DFT results

compound  symmetry  case  method  heat of solution of Sr [eV]  heat of solution of Sr at saturation [eV]  change of volume by one atom of Sr [Å³]
Ta$_3$AlC$_2$  #194  isolated Sr impurity  r2SCAN  3.49  4.01  12.7